MACE-MPA-0 (machine-learned potential) run on ordered Sc2Si1.5Ge0.5O7 (R-3m) finished: mean atomic volume = 9.6 A^3/atom
r2SCAN+rVV10 run on BaSnP2 (C2/c) finished: ΔE_hull = 21 meV per atom, cohesive energy = 3.95 eV per atom, crystallographic density D_x = 4.57 g/cc, formation energy per atom including spin-orbit coupling = -0.750 eV per atom
r2SCAN run on AgPd2Se3 (P-3m1) finished: phonon MFP at 50% of cumulative κ_L at 300 K from the Boltzmann transport equation with r2SCAN = 9.2 nm, 4ph scattering rate Γ_4ph normalised by the total rate for heat-carrying modes at 300 K (BTE with r2SCAN force constants) = 17.4 %
r2SCAN run on TaRuSi (Ima2), V_{Ru}^{×}, lattice site 4a (0 0 0.33), μ_Ru at the Ru-rich limit finished: E_form = 1.83 eV
HLE17 run on Rb2Na2HfS4 (C222) finished: harmonic mean of the directional hole effective masses = 2.447 m_0
r2SCAN+rVV10 run on SnICl (Pnma) finished: ΔE_hull = 0.0 meV per atom, cohesive energy = 2.97 eV per atom, crystallographic density D_x = 4.93 g/cc, formation energy per atom including spin-orbit coupling = -0.874 eV per atom
r2SCAN+rVV10 with HSE06 band edges run on Sr3As4 (Fdd2), P on As's site, site 16b at 0.09 0.5 0.0, in the growth that favours it most finished: midgap formation energy = 0.06 eV
SevenNet-0 (machine-learned potential) run on ThNiSi (I41md) finished: E_form = -0.85 eV per atom
r2SCAN run on Ta2V3Si (R-3m) finished: V quadrupolar coupling constant C_Q (absolute value) = 1.99 MHz, highest zero-field quadrupole resonance frequency of the V nuclei = 0.427 MHz, Si-site V_zz = -3.94 ×10²¹ V/m², EFG asymmetry (Si) = 0.00
r2SCAN run on Hf3Zr3Os4Hg3 (I4mm) finished: E_form = -0.49 eV per atom
r2SCAN run on BaTeF6 (Fdd2) finished: one-dimensional r.m.s. amplitude of vibration of barium atoms at 298 K = 0.108 Å, one-dimensional r.m.s. amplitude of vibration of tellurium atoms at 298 K = 0.115 Å, one-dimensional r.m.s. amplitude of vibration of fluorine atoms at 298 K = 0.178 Å
HSE06 + SOC run on MgAl2Si2 (P-3m1) finished: a-axis electrical conductivity per relaxation time σ/τ of the undoped material at 300 K = 44 ×10¹⁸ per Ω m s, a-axis electrical conductivity per relaxation time σ/τ of the undoped material at 600 K = 52 ×10¹⁸ per Ω m s, a-axis electrical conductivity per relaxation time σ/τ of the undoped material at 900 K = 63 ×10¹⁸ per Ω m s, intrinsic c-axis conductivity normalised by the relaxation time τ at 300 K = 68 ×10¹⁸ per Ω m s, intrinsic c-axis conductivity normalised by the relaxation time τ at 600 K = 71 ×10¹⁸ per Ω m s, intrinsic c-axis conductivity normalised by the relaxation time τ at 900 K = 76 ×10¹⁸ per Ω m s
r2SCAN with HSE06 band edges run on TiSn9O20 (C2/m), Al_{Sn}, Wyckoff position 2c at (0, 0, 0.5) (remark: further charges may be stable) finished: (0/1−) CTL above the VBM = 0.90 eV, (0/1−) CTL below the CBM = 2.37 eV
r2SCAN run on Cu3MoO3F3 (R3) finished: wavenumber ν̃ of the most intense IR line = 702 cm^-1, integrated molar absorption coefficient of the strongest IR band = 3121 km/mol, infrared intensity sum = 5577 km/mol, highest polar LO phonon frequency = 751 cm^-1
r2SCAN run on CeFe2BeB5 (Imm2) finished: E_form = -0.38 eV per atom
HSE06 run on chalcopyrite In0.5Al0.5As, As_{Al} finished: (2+/1+) CTL above the VBM = 0.67 eV, (2+/1+) CTL below the CBM = 0.97 eV, (1+/0) CTL above the VBM = 1.06 eV, (1+/0) CTL below the CBM = 0.58 eV
r2SCAN run on Sr3TbRhO6 (R-3c) finished: n-type DOS effective mass = 13 m_0, 300 K effective density of conduction-band states N_C = 1.1e+21 cm⁻³, splitting between the lowest and second-lowest conduction bands = 0.00 eV, valence-band hole effective mass = 4.8 m_0, m_dh* = 9.0 m_0, effective DOS N_v (T = 300 K) = 6.8e+20 cm⁻³
r2SCAN+rVV10 run on C10H10N4O2S2 (P-1) finished: N 2p orbital occupancy per atom = 2.8, centre of gravity of the occupied N 2p states with respect to the top of the valence band = -5.01 eV, S 3p orbital occupancy per atom = 3.8, centre of gravity of the occupied S 3p states with respect to the top of the valence band = -3.34 eV
HSE06 run on CaLaPd6Au4 (Immm) finished: density of electronic states g(E) within roughly 0.4 eV on either side of the Fermi level = 0.296 states/eV per atom
r2SCAN run on Mg3Zr8N11 (R-3m) finished: phonon-limited electrical resistivity at 300 K in the lowest-resistivity direction = 37.83 uOhm cm, electrical resistivity anisotropy ratio (max/min) = 42.52, ρ_ph(77 K) from Ziman's formula with r2SCAN = 5.57 uOhm cm, temperature coefficient of resistivity (TCR) due to electron-phonon scattering at 300 K, calculated with r2SCAN = 0.422 % per K, Drude relaxation time at 300 K (r2SCAN) = 4.8 fs, Drude plasma frequency calculated with r2SCAN = 4.28 eV
r2SCAN run on Sc2ZrNi3 (Cmmm) finished: imaginary dielectric function ε_2 (interband only) at 3 eV = 12, imaginary dielectric function ε_2 (interband only) at 5 eV = 11
MACE-MPA-0 (machine-learned potential) run on ScAg2GaS4 (I-4), Zn_{Ga}, substituted fraction x = 1/5 finished: substitution energy E_sub = 0.46 eV
r2SCAN run on ScWTcOs (F-43m) finished: absorption cross section per particle volume (C_abs/V) for a small sphere immersed in water, 400 to 700 nm = 5.7 μm²/μm³, absorption cross section per particle volume (C_abs/V) for a small sphere immersed in water, 700 to 1350 nm = 2.9 μm²/μm³
r2SCAN run on NbS (P-6m2) finished: crystallographic density D_x = 6.64 g/cc, E_hull (compound itself excluded from the hull) = 83 meV per atom, cohesive energy = 5.76 eV per atom, density of states at the Fermi level = 0.63 per eV per atom